DFT results

Formula, Symmetry, Case, Theory, Real part of the film's complex refractive index at 193 nm, Im(ñ) of the film at 193 nm
Ba4SrGe2N6, Cc, "gap: HSE06, wavelength: 193, period: 100, width: 30, height: 150", "r2SCAN with the gap of HSE06, with independent particles", 2.22, 1.25